DFT results

Calculations on CaRhAlSi2 [I-4m2] with r2SCAN yield a lowest q = 0 optical phonon frequency ν_opt (minus sign if imaginary) of 137.7 cm-1.